DFT results

YPoI [Pmmn] | r2SCAN+rVV10 | DOS effective mass m*_DOS (holes): 1.2 m0 | N_V (300 K): 3.1e+19 per cm³ | energy spacing of the two uppermost valence bands: 0.28 eV
orthorhombic NaH2I [Pmmn] | r2SCAN+rVV10 | DOS effective mass m*_DOS (holes): 8.2 m0 | N_V (300 K): 5.9e+20 per cm³ | energy spacing of the two uppermost valence bands: 0.00 eV